crystal & space group & case & functional & remark & result \\
\hline
TiCr2Sr3O9 & C2, #5 & - & r2SCAN+U shifted to the HSE06 gap & - & static index of refraction (electronic only) 2.43; clamped-ion dielectric permittivity ε(∞) 5.90; n at 589 nm 2.75; long-wavelength refractive-index anisotropy 0.295; birefringence at 589 nm 0.671; direct optical absorption onset E_onset at 1 μm⁻¹ 2.53 eV \\
Ir2PrB2 & Fddd, #70 & - & r²SCAN & - & interband ε_2 averaged over 800–2500 nm 19 \\
Y5SbTe4 & I4/mmm & - & r2SCAN+rVV10 & - & position of the reflectivity dip 580 nm; dip reflectance 20 % \\
SiAs4Te7 & P-3m1, #164 & - & HSE06 & - & computed energy gap 0.34 eV \\
C4H6O & C2/c, #15 & - & vdW-DF-cx & - & computed energy gap 3.44 eV \\
ZnNiLa & P-62m, #189 & - & r²SCAN & - & T_c (μ* = 0.10) 6.7 K; T_c (μ* = 0.16) 4.3 K \\
C20H15Br2NO & P-1 & - & r2SCAN+rVV10 & - & nitrogen 2p occupation number per atom 3.7; occupied N 2p band center relative to the valence band maximum -6.13 eV; bromine 4p occupation number per atom 5.0; occupied Br 4p band center relative to the valence band maximum -2.68 eV \\
KTlBe2Cl6 & C2/c & - & r2SCAN+rVV10 & - & potassium 3p occupation number per atom 6.0; occupied K 3p band center relative to the valence band maximum -11.60 eV; thallium 6s occupation number per atom 1.9; occupied Tl 6s band center relative to the valence band maximum -2.46 eV; thallium 6p occupation number per atom 0.6; chlorine 3p occupation number per atom 5.4 \\
YNa3Br6 & P2_1/c, #14 & - & r2SCAN+rVV10 & - & elastic stiffness constant C44 9.1 GPa; elastic stiffness constant C55 7.8 GPa; elastic stiffness constant C66 13.4 GPa; elastic stiffness constant C15 -1.0 GPa; elastic stiffness constant C25 -0.1 GPa; elastic stiffness constant C35 3.0 GPa \\
Al3Zn4 & P-1, #2 & - & r²SCAN & - & mean Bader charge on zinc atoms -0.37 e; mean Bader charge on aluminum atoms 0.49 e \\
P6_3/mmc AgCoO2 (0001)/P6_3/mmc MoSe2 (0001) stack & - & - & r2SCAN+rVV10 with HSE06 band edges & - & valence band offset E_v(AgCoO2) − E_v(MoSe2) -0.176 eV; conduction band offset E_c(AgCoO2) − E_c(MoSe2) 1.22 eV \\
InMgYS4 & Imma, #74 & N substituting for S (NS), site multiplicity 8, Wyckoff letter i, coordinates 0.24, 0.25, 0.01 & HSE06 & further charges may be stable & (3+/-) defect level above the top of the valence band 0.70 eV; (3+/-) defect level below the bottom of the conduction band 1.02 eV \\
Co4FeMn5 & P4/mmm, #123 & - & r²SCAN & - & Fermi-level density of states 0.65 per eV per atom \\
GaCr3C2 & P6_3/mmc, #194 & +1% [11-20] uniaxial strain & r²SCAN & - & total magnetic moment per atom 0.77 Bohr magnetons per atom \\
Sc2Cs3Cl9 & R-3c, #167 & - & r2SCAN+rVV10 & - & mean phonon frequency ⟨ω⟩ for Cs atoms 54 1/cm; mean phonon frequency ⟨ω⟩ for Sc atoms 236 1/cm; mean phonon frequency ⟨ω⟩ for Cl atoms 158 1/cm \\
Sr4P2Te & Fd-3m, #227 & - & r2SCAN+rVV10 & - & energy above hull (E_hull) 77 meV per atom; energy of cohesion 3.90 eV atom⁻¹; volumetric mass density 3.26 g/cm^3; E_form (SOC) -1.411 eV atom⁻¹ \\
NaAgS2O3·H2O & Pc, #7 & - & r²SCAN & - & elastic stiffness constant C46 -0.2 GPa \\
AgBi3O10P2 & P1, #1 & O-site vacancy (VO), 1a site at (0.82, 0.35, 0.01) & DD-RSH-CAM & further charges may be stable & (2+/0) defect level above the top of the valence band 3.08 eV; (2+/0) defect level below the bottom of the conduction band 1.98 eV \\
Ca2Zn5Si3 & P4mm & - & r²SCAN & - & L* (CIELAB colour) 74; a* (CIELAB colour) 2; CIE 1976 b* coordinate -7; CIE 1976 a,b chroma 7 \\
RuTl3O7 & Pbam, #55 & - & r²SCAN & - & total magnetic moment per atom 0.00 Bohr magnetons per atom \\
chalcopyrite ZnSiSb2 & - & negative charge carriers (e⁻) & r2SCAN + spin-orbit coupling & The undoped crystal's own electrons and holes change the coefficient by 10 μV/K or more up to 10¹⁹ per cm³ at 900 K, and the second set's often at heavier doping and lower temperature too. Those values hang on the gap, and on giving electrons and holes the same relaxation time. r2SCAN usually makes a gap too narrow. HSE06 gives these bands a gap of 1.02 eV & Seebeck coefficient α for a doping density of 1e+18/cm³ at 600 K -610 μV/K; Seebeck coefficient α for a doping density of 1e+19/cm³ at 600 K -417 μV/K; Seebeck coefficient α for a doping density of 1e+20/cm³ at 600 K -232 μV/K; Seebeck coefficient α for a doping density of 1e+21/cm³ at 600 K -91 μV/K \\
Pt2CoCr & P4/mmm, #123 & - & r²SCAN & - & total magnetic moment per atom 0.30 Bohr magnetons per atom \\
Ru4Sc3Si & P4/mmm, #123 & - & r²SCAN & - & bulk modulus B 173 GPa \\
MoV2Nb2Ta & Cmmm, #65 & - & MACE-MPA-0 (machine-learned potential) & - & G_H 49.78 GPa; Young's modulus (Voigt–Reuss–Hill average) 137.8 GPa; Poisson's ratio (Voigt–Reuss–Hill average) 0.384; polycrystalline longitudinal elastic wave velocity v_l 5.244 km s⁻¹; S-wave velocity of the polycrystalline material 2.276 km s⁻¹; Debye temperature from elastic constants 302.1 K \\
CdI2 & R-3m, #166 & - & r2SCAN+rVV10 & - & nearest-neighbour Cd–I distance 2.99 Å \\
Pd2YCa & P4/mmm, #123 & - & r2SCAN+rVV10 & - & ΔE_f -0.80 eV atom⁻¹ \\
Pt8LaCa3 & P3m1, #156 & - & r²SCAN & - & L* (CIELAB colour) 77; a* (CIELAB colour) 1; CIE 1976 b* coordinate 4; CIE 1976 a,b chroma 4 \\
IrSiS & P2_1, #4 & - & r²SCAN & - & ΔE_f -0.68 eV atom⁻¹ \\
Bi4In2YBa2 & C2/m, #12 & - & r2SCAN+rVV10 & - & plasma frequency 2.77 eV; rms Fermi velocity ⟨v_F²⟩^(1/2) 5.78 ×10⁵ m/s; ρ_0λ product 40.0 ×10⁻¹⁶ Ω m²; lowest free-carrier plasma energy 1.76 eV; ω_p,max 3.32 eV; figure of merit ρλ along the optimal transport axis 28.3 ×10⁻¹⁶ Ω m² \\
Fm-3m SrCl2 (111)/Pnma MgB4 (100) stack & - & - & r2SCAN+rVV10 with HSE06 band edges & - & valence band offset E_v(SrCl2) − E_v(MgB4) -4.64 eV; conduction band offset E_c(SrCl2) − E_c(MgB4) 1.33 eV \\
Si/Ge0.96875Sn0.03125 on Si0.5Ge0.5(001) & - & - & HSE06 + spin-orbit coupling & - & conduction band offset E_c(Ge0.96875Sn0.03125) − E_c(Si) 0.622 eV; valence band offset E_v(Si) − E_v(Ge0.96875Sn0.03125) -0.859 eV; computed bandgap of Si 0.793 eV; computed bandgap of Ge0.96875Sn0.03125 0.555 eV \\
Nb2TaN & Cmmm, #65 & in the unit cell of TaCr2N & r²SCAN & - & wavenumber of the lowest-lying optical phonon at the Brillouin zone centre (negative if imaginary) 166.2 1/cm \\